Compound	Space group	Functional	Result
rhombohedral Cu3 Nb1 Se1 Te3	#160	r2SCAN+rVV10	electron effective mass 1.00 m_e
monoclinic Sb1 Se2 Te1 Y4	#10	r2SCAN+rVV10	resistivity times mean free path along worst axis 28.5 ×10⁻¹⁶ Ω m²